With r2SCAN+rVV10, we obtain for Sb2SiTe4 [R3m, no. 160] a mass per unit volume of 6.11 g/cc, an E_compound − E_competing phases of 111 meV/atom and a cohesive energy (E_coh) of 2.94 eV atom⁻¹.
Calculations on FeP4 (iron tetraphosphide) [C2/c, no. 15] with DFT (r2SCAN) yield an E_above_hull of 14 meV/atom, a cohesive energy (E_coh) of 3.98 eV atom⁻¹ and a mass per unit volume of 4.11 g/cc. Experiment gives FeP4 (monoclinic, P21/c) a density of 4.13 g/cm³ (298 K, X-ray density).
With r2SCAN+rVV10, we obtain for amorphous Ge29As14Sb6Te51 (remark: a learned potential made the glass) a mass density ρ_m of 5.416 g/cc, a Young modulus of 23.676 GPa, a mean coordination number of 2.820, an average bond length of 2.670 angstrom and a ΔE_f of 0.058 eV atom⁻¹.
With r2SCANh, we obtain for EuZnGeS4 [Fddd, no. 70] a magnetic moment per atom of 0.50 μB/atom.
With DFT (r2SCAN), we obtain for Sc6HfS8 [Fm-3m, no. 225] a real part of the dielectric function at 633 nm of -3.6 and an optical dielectric constant (imaginary part, 633 nm) of 2.3.
With PET-OMAD-S (machine-learned potential), we obtain for LaZnAl2Sn [I4mm, no. 107] a formation energy per atom of -0.35 eV atom⁻¹.
With r2SCAN+rVV10, we obtain for Cs2GdScS4 [P-3m1, no. 164] an E_above_hull of 17 meV/atom, a cohesive energy (E_coh) of 4.86 eV atom⁻¹ and a mass per unit volume of 4.53 g/cc.
Calculations on K2HfH6 [P-62m, no. 189] with DFT (r2SCAN) yield an atomization energy per atom with SOC of 2.85 eV atom⁻¹.
With r2SCAN+SOC, we obtain for CsFeMo2O8 [P-3, no. 147] a MAE density of -0.17 MJ/m³ and a magnetocrystalline anisotropy energy of -0.23 meV per magnetic atom.
Calculations on SrMn4S8 [R-3m, no. 166] with DFT (r2SCAN) yield a rigidity modulus of 18.2 GPa, a Young modulus of 47.3 GPa, a negative ratio of transverse to axial strain of 0.30, a mass per unit volume of 3.17 g/cc, a K of 36.9 GPa and a universal elastic anisotropy index of 0.66.
Calculations on Pd13P2 [P-1, no. 2] with DFT (r2SCAN) yield an average Bader volume of Pd of 15.8 Å^3 and an average Bader volume of P of 10.9 Å^3.
Calculations on AgMg3(CO3)4 [C2, no. 5] (temperature: 600 K) with DFT (r2SCAN) yield a median phonon MFP for thermal transport of 7.2 nm, a median group velocity of heat-carrying phonons of 3.1 km/s and a median relaxation time of heat-carrying phonons of 2.5 ps.
With DFT (r2SCAN), we obtain for Bi4Cu4Se9 [Pnma, no. 62] a mean Bader effective charge Q_B of Bi of 1.10 e, a mean Bader effective charge Q_B of Cu of 0.41 e and a mean Bader effective charge Q_B of Se of -0.67 e.
With r2SCAN+rVV10, we obtain for FeAl6(001)/LaOS(111) (remark: this method failed a lab check: work of separation) a separation work of 1.88 J/m2.
Calculations on the (130) CsCuHfS3 surface [Cmcm, no. 63] with DFT (r2SCAN) yield a surface energy γ of 0.40 J/m2.
Calculations on Sc2NiPd [P4/mmm, no. 123] with DFT (r2SCAN) yield an elastic constant C11 of 178 GPa, an elastic constant C12 of 84.3 GPa, an elastic constant C13 of 92.4 GPa, an elastic constant C33 of 174 GPa, an elastic constant C44 of 47.3 GPa and an elastic constant C66 of 40.0 GPa.
With r2SCAN+rVV10, we obtain for TmHBrCl [P63mc] a volume of 19.8 Å³/atom.
With DFT (r2SCAN), we obtain for La2CuZn4Ga3 [P-4m2, no. 115] a magnitude of C_Q(Cu) of 1.95 MHz and a highest Cu NQR frequency of 0.973 MHz.
Calculations on MnAgAuGa [P-4m2, no. 115] with DFT (r2SCAN) yield a magnetic moment per atom of 0.00 μB/atom.
With r2SCAN+rVV10 shifted to the HSE06 gap, we obtain for TlScSnCl6 [P312, no. 149] a refractive index for 589 nm light polarised normal to the c axis of 2.04 and a refractive index n in the crystallographic c direction at λ = 589 nm of 1.94.
Calculations on Ag2MgSiS4 [I-4, no. 82] with DFT (r2SCAN) yield a NLO coefficient d_powder of 3.83 pm/V, a d_max for E(2ω) ∥ E(ω) of 5.23 pm/V and a Miller's rule coefficient Δ of 0.050 pm/V.
Calculations on Nb3Cl8 (triniobium octachloride) [P-3m1, no. 164] with r2SCAN+rVV10 yield a V_zz(Nb) of 2.38 ×10²¹ V/m², a η_Q(Nb) of 0.87, a magnitude of C_Q(Nb) of 18.4 MHz and a highest Nb NQR frequency of 2.87 MHz.
With hybrid DFT (HSE06), we obtain for BaCa4Co2N4 [P4/ncc, no. 130] a calculated minimum direct energy gap of 1.74 eV.
Calculations on Ba2InO3F [P4/nmm, no. 129] with DFT (r2SCAN) yield a Ba RMS displacement per axis at 0 K of 0.038 angstrom, an In RMS displacement per axis at 0 K of 0.033 angstrom, an O RMS displacement per axis at 0 K of 0.066 angstrom and a F RMS displacement per axis at 0 K of 0.082 angstrom.